Computed values

Compound  Space group  Case  Method  Remark  Result
Hf4InGeC2  P-6m2  -  r2SCAN  -  ρλ product along the least favorable axis 27.8 ×10⁻¹⁶ Ω m²
AcPtI  -  iodine-site bromine in a sheet, 5.56% Br doping  HSE06  doubtful: the step to a band edge, which was taken from another method's bands, may not hold here  ionisation energy 5.00 eV
C₇H₇Br₂N  #14  -  r2SCAN+rVV10  -  carbon 2p occupation number per atom 2.8; occupied C 2p band center relative to the valence band maximum -4.55 eV; hydrogen 1s occupation number per atom 0.7; occupied H 1s band center relative to the valence band maximum -5.42 eV; nitrogen 2p occupation number per atom 3.6; occupied N 2p band center relative to the valence band maximum -3.01 eV
AlN (aluminium nitride)  -  nitrogen self-interstitial complexed with a nitrogen self-interstitial  HSE06  shallow levels aren't counted  maximum stable charge 2 e
1T-vanadium(IV) selenide  #164  -  r2SCAN+rVV10  -  barrier height for layer gliding 2.56 meV/Å^2; sliding energy barrier (higher value if there are two interlayer gaps) 2.56 meV/Å^2
alpha-dimagnesium tricarbide  -  T = 600 K  r2SCAN  -  κph ∥ a 15 W m⁻¹ K⁻¹; lattice thermal conductivity along the b axis 11 W m⁻¹ K⁻¹; κL along c 13 W m⁻¹ K⁻¹
corundum-type Mg₄Ta₂O₉  -  magnesium-on-tantalum antisite  HSE06  further charges may be stable  full width at half maximum of the emission band at 300 K for electron capture at charge -2 0.72 eV
InGa₄P₂Sb₃  #160  under 2 GPa pressure  MVS  -  calculated bandgap 0.40 eV